formula	symmetry	system	theory	remark	ZPL (e⁻ capture at q = 0) [eV]	d$_{FC}$ (electron capture, initial charge state 0) [eV]	mean phonon energy ħω for electron capture at q = 0 [meV]	lower limit of the Huang-Rhys parameter for electron capture at q = 0	classical electron capture barrier ΔE$_b$ (initial charge 0) [eV]	peak emission energy E$_{em}$ for electron capture at charge 0 (if radiative) [eV]
Sr$_4$Nb$_2$O$_9$	P6$_3$/m, hexagonal	substitutional Li on the Sr site (Li$_{\mathrm{Sr}}$), 4f (1/3, 2/3, z) with z = 0.14	r2SCAN with HSE06 band edges	further charges may be stable	4.32	1.59	54	29.5	1.17	2.73